InRuCa3P4 in C2/m, #12; DFT (r2SCAN); volume of the conventional unit cell (Z = 8): 1595 Å³; volume per atom: 22.15 Å³
Ta5TiC4 in C2/m, #12; DFT (r2SCAN); unit cell volume (Z = 2): 252.8 Å³; volume per atom: 12.64 Å³
W2NbSe6 in Cm, #8; rVV10; unit cell volume (18 atoms): 391.2 Å³; volume per atom: 21.73 Å³
Co17Zr2 in R-3m, #166; DFT-PBE; unit cell volume (hexagonal axes): 692.0 Å³; number of formula units Z: 3
Pd2ScY in Fm-3m, #225; r2SCAN+rVV10; unit-cell volume (Z = 4): 311.2 Å³; volume per atom: 19.45 Å³
Rh6RuMg in P4/mmm, #123; DFT (r2SCAN); volume of the conventional unit cell (Z = 1): 111.4 Å³; volume per atom: 13.93 Å³
Cu2TeCl6 in R-3, #148; HSE06+D3; unit cell volume (hexagonal axes): 684.6 Å³; number of formula units Z: 3
MoSmO4Cl in C2/m, #12; DFT (r2SCAN); conventional cell volume (28 atoms): 508.5 Å³; volume per atom: 18.16 Å³
half-Heusler IrTiSb; r2SCAN+rVV10; unit cell volume: 229.2 Å³; number of atoms in the cell: 12
GaAgSe2 in P42/m, #84; rSCAN; volume of the conventional unit cell: 251.6 Å³; number of atoms in the cell: 8
In2CuLiTe4 in I-4, #82; HSEsol; volume of the conventional unit cell: 490.1 Å³; number of atoms in the cell: 16; volume per atom: 30.63 Å³
CaCu2GeTe4 in I-42m, #121; hybrid DFT (HSE06); cell volume: 490.2 Å³; number of atoms in the cell: 16